First-principles data

BrN2ScV2 [P-6m2, No. 187]
functional: GGA-PBE
unit cell volume: 78.90 Å³
number of formula units Z: 1
volume per atom: 13.15 Å³

MgHgB4C4 [P2/m]
functional: GGA-PBE
cell volume V (10 atoms): 125.7 Å³
volume per atom: 12.57 Å³

LaSc3 [Cmmm, No. 65]
functional: GGA-PBEsol
unit cell volume (8 atoms): 204.6 Å³

Au4Bi3Pb4Sb [P-43m, No. 215]
functional: HSE
unit-cell volume: 338.4 Å³
number of atoms in the cell: 12